formula & space group & theory & result \\
\hline
NaMgAsO4 & I-4 & PET-OMat-S+D3(BJ) (machine-learned potential) & unit cell volume 213.6 Å³; number of atoms in the cell 14 \\
chalcopyrite silver gallium sulfide & I-42d & PET-OMat-S (machine-learned potential) & conventional cell volume 353.8 Å³; number of atoms in the cell 16 \\
Rh4P4Se3S & R3 & HSE06 & unit cell volume (hexagonal axes) 568.5 Å³; number of atoms in the cell 36 \\
hafnium oxide (HfO2) & P4_2/nmc & BLYP & unit cell volume (Z = 2) 70.82 Å³ \\